| Crystal | Symmetry | System | Functional | Result |
|---|---|---|---|---|
| Hg$_2$CdSTe$_2$ | Cm, monoclinic | with the lattice vectors of Hg$_2$ZnSTe$_2$ | HSE06 hybrid DFT | calculated lowest direct bandgap 0.512 eV |
| Sr$_2$Zn$_3$Al$_5$ | P$\bar{4}$m2, tetragonal | - | PET-OMAD-S (machine-learned potential) | formation enthalpy -0.24 eV atom⁻¹ |
| RhPCl2 | P3m1 | - | r²SCAN+rVV10 | elastic shear modulus 19.7 GPa; Young's modulus 51.1 GPa; Poisson's ratio (μ) 0.30; crystal density 4.32 g/cm³; bulk modulus of elasticity 36.4 GPa; Ranganathan–Ostoja-Starzewski anisotropy index 4.8 |
| PdGeSe4 | P2/m | - | r²SCAN+rVV10 | bulk-to-shear modulus ratio 1.67; longitudinal sound velocity 3.27 km/s; transverse acoustic velocity 1.89 km/s; mean sound velocity v$_m$ 2.10 km/s; characteristic Debye temperature Θ 221 K; minimum phonon thermal conductivity 0.49 W m⁻¹ K⁻¹ |
| Li2UTa3N6 | C2/m | - | r2SCAN meta-GGA | calculated E$_g$ 0.00 eV |
| TlCuThSe3 | Cmcm | Nb on Th's site | r²SCAN+rVV10 with HSE06 band edges | PL band width W(300 K) for hole capture by the -1 state 0.28 eV |
| Ba$_4$Ni | Fdd2, orthorhombic | ε$_{biax}$ = +2% in the (001) plane, all other strains zero | WC | DOS near E$_F$ (about ±0.2 eV) 0.756 states/eV per atom |
| Ni$_4$Ir$_3$ | I4/mmm, tetragonal | - | r2SCAN meta-GGA | K$_0$ 258 GPa |
| Mg3Se2S | Cc | - | Boltzmann equation in r²SCAN | lattice thermal conductivity anisotropy ratio κ$_{max}$/κ$_{min}$ at room temperature (BTE, r2SCAN) 1.22; lowest directional κ$_L$ at room temperature (r2SCAN, phonon BTE) 11.65 W m⁻¹ K⁻¹; r2SCAN Boltzmann-equation mean phonon linewidth relative to frequency at room temperature 0.75 %; average lattice thermal conductivity at room temperature from the Boltzmann transport equation with r2SCAN 12.88 W m⁻¹ K⁻¹ |
| ZrMnSb$_2$ | C2/m, monoclinic | - | r2SCAN meta-GGA | average Zr Bader charge 1.42 e; average Mn Bader charge 0.40 e; average Sb Bader charge -0.91 e |
| Ag$_7$Au$_3$Sn | P3m1, trigonal | - | r2SCAN meta-GGA | Ag 4d partial density of states at the Fermi level per eV per Ag atom 0.039; Au 5d partial density of states at the Fermi level per eV per Au atom 0.071; Sn 5s partial density of states at the Fermi level per eV per Sn atom 0.10; Sn 5p partial density of states at the Fermi level per eV per Sn atom 0.52 |
| ZrVCu$_2$Ge$_4$ | P4mm, tetragonal | - | r2SCAN meta-GGA | elastic shear modulus 82.9 GPa; Young's modulus 206 GPa; Poisson's ratio (μ) 0.24; crystal density 7.64 g/cm³; bulk modulus of elasticity 133 GPa; Ranganathan–Ostoja-Starzewski anisotropy index 0.23 |
| Pd2SnGe | P21/m | - | r2SCAN meta-GGA | bare plasma frequency ω$_{pl}$ 5.08 eV; root-mean-square Fermi velocity 7.60 ×10⁵ m/s; ρλ 15.7 ×10⁻¹⁶ Ω m²; smallest principal plasma frequency 4.58 eV; largest intraband plasma frequency 5.49 eV; resistivity scaling figure of merit ρλ for the best axis 13.7 ×10⁻¹⁶ Ω m² |
| PbNpBr$_6$ | R$\bar{3}$, rhombohedral | - | r²SCAN+rVV10 | electron DOS effective mass 5.6 m0; 300 K effective density of conduction-band states N$_C$ 3.3e+20 cm⁻³; gap to the next-higher conduction band in the same spin channel 0.01 eV; opposite-spin CB edge relative to the overall CB minimum 0.70 eV; hole eff. mass 2.9 m0; density-of-states mass m$_d$* for holes 3.5 m0 |
| Sr$_2$AgAuBi$_2$ | P$\bar{6}$m2, hexagonal | - | r²SCAN+rVV10 | bare plasma frequency ω$_{pl}$ 0.93 eV; root-mean-square Fermi velocity 4.91 ×10⁵ m/s; ρλ 314 ×10⁻¹⁶ Ω m²; smallest principal plasma frequency 0.44 eV; largest intraband plasma frequency 1.09 eV; resistivity scaling figure of merit ρλ for the best axis 238 ×10⁻¹⁶ Ω m² |
| Ta$_2$VC$_2$ | C2/m, monoclinic | - | r2SCAN meta-GGA | color coordinate L* 75; redness (a*) 0.00; CIELAB b* 3; CIE 1976 a,b chroma 3 |